Cs2HgTeS in Pmc21 by PET-MAD-S 1.6 (machine-learned potential) → unit cell volume (10 atoms) 428.3 Å³, volume per atom 42.83 Å³
Rb3YNb2O8 in P-3m1 by r2SCAN meta-GGA → unit cell volume (14 atoms) 262.4 Å³
Zn7Rh in Fm-3m by OFR2 → unit cell volume 432.0 Å³, number of formula units Z 4
rock-salt InSb in Fm-3m by DFT (PBEsol) → unit cell volume 220.0 Å³, number of atoms in the cell 8
Rb2IrF6 in P-3m1 by r2SCAN meta-GGA → unit cell volume (9 atoms) 146.2 Å³, volume per atom 16.25 Å³
Ru4Ga in I4/m by SOGGA → unit cell volume (10 atoms) 133.8 Å³, volume per atom 13.38 Å³
CdZn3As4O14 in P21 by r2SCAN meta-GGA → unit cell volume (44 atoms) 557.5 Å³
Hf2CrAl3 in P63/mmc by r2SCAN meta-GGA → unit cell volume (Z = 2) 205.9 Å³, volume per atom 17.16 Å³
KLaCl4 in P4/mmm by r2SCAN meta-GGA → unit cell volume 175.0 Å³, number of formula units Z 1
Li2FeCrO4 in R-3m by r²SCAN+U → unit cell volume (hexagonal axes, Z = 3) 214.6 Å³
rocksalt SrO in Fm-3m by r²SCAN, at 300 K with vibrations → unit cell volume (Z = 4) 139.3 Å³, volume per atom 17.41 Å³
TiSiC2 in P3m1 by r2SCAN meta-GGA → unit cell volume 136.6 Å³, number of formula units Z 3
NdNiBi in F-43m by LDA+U → unit cell volume 281.3 Å³, number of formula units Z 4, volume per atom 23.44 Å³
LaNi3Zn2 in P6/mmm by DFT (PBEsol) → unit cell volume 89.46 Å³, number of atoms in the cell 6
KFeHf2O6 in Amm2 by MACE-MPA-0 (machine-learned potential) (remark: not the ground state) → unit cell volume 282.0 Å³, number of atoms in the cell 20
EuPaP2 in R-3m by r2SCAN meta-GGA → unit cell volume (hexagonal axes) 289.1 Å³, number of atoms in the cell 12